Calculations on orthorhombic Ti$_{2}$BaO$_{5}$ (Pnma) with r2SCAN yield a formation energy of -3.4 eV per atom.
With HSE06, we obtain for orthorhombic MnGe$_{2}$O$_{5}$ (Pnma) a formation energy of -1.7 eV per atom.